First-principles data

weberite-type Y₃TaO₇ [C222₁], Fe replacing Ta (Fe_Ta) / HSE / ε(2−/3−) − E_v 3.70 eV / E_c − ε(2−/3−) 1.44 eV
VSnIrS6 [Cm] / PBEsol+DMFT / largest local d moment surviving at long times in the paramagnet 0.198 μ_B / instantaneous d-shell moment (maximum over sites) 1.756 μ_B
Na2 O7 Pu2 Rb1 [Cmcm] / r²SCAN shifted to the HSE06 gap / calculated absorption onset relative to the band gap 0.15 eV / photon energy at which the direct absorption coefficient reaches 10 μm⁻¹ 2.55 eV / direct contribution to the absorption coefficient at 589 nm 0.00 per μm / maximum theoretical PV efficiency for a 0.5-micrometer-thick absorber (direct absorption only) 14.5 %
tantalum-oxygen glass (28.6 at.% Ta and 71.4 at.% O), Ti at an interstitial site (Tiᵢ), arithmetic mean over sites / HSE (remark: this method failed its lab check; a learned potential made the glass) / ε(4+/3+) − E_v 2.97 eV / E_c − ε(4+/3+) 1.92 eV / ε(3+/2+) − E_v 3.92 eV / E_c − ε(3+/2+) 0.97 eV / ε(2+/+) − E_v 4.03 eV / E_c − ε(2+/+) 0.86 eV
Zr2NiZn3 [P63/mmc] / r²SCAN / unscreened intraband plasma energy 3.58 eV / minimum Drude plasma frequency over polarization directions 2.91 eV / lowest plasmon excitation energy 15.21 eV / Q_LSP (−ε′/ε″) at 633 nm 0.30 / solar absorptance of an opaque sample 40 % / visible light transmittance of a 10 nm film 27 %
Fe2PtNi [I-4m2], (100) surface, 5.5 Å film / HSE / electron work function 4.3 eV
YbZn2Sb2 [P-3m1] / r²SCAN + spin-orbit coupling (remark: The undoped crystal's own electrons and holes change the coefficient by 10 μV/K or more up to 10²¹ per cm³ at 300 K, up to 10²¹ at 600 K and up to 10²¹ at 900 K, and the second set's often at heavier doping and lower temperature too. Those values, of which some even have their sign reversed, hang on the overlap, and on giving electrons and holes the same relaxation time. r2SCAN can close a real gap) / undoped conductivity σ along lattice vector a divided by scattering time τ at 300 K 93 ×10¹⁸ per Ω m s / undoped conductivity σ along lattice vector a divided by scattering time τ at 600 K 140 ×10¹⁸ per Ω m s / undoped conductivity σ along lattice vector a divided by scattering time τ at 900 K 190 ×10¹⁸ per Ω m s / conductivity-to-relaxation-time ratio (undoped, c direction, 300 K) 25 ×10¹⁸ per Ω m s / conductivity-to-relaxation-time ratio (undoped, c direction, 600 K) 33 ×10¹⁸ per Ω m s / conductivity-to-relaxation-time ratio (undoped, c direction, 900 K) 40 ×10¹⁸ per Ω m s
PdCu2Sn4 [R-3m] / GGA-PBEsol / cell volume per atom 20 Å³/atom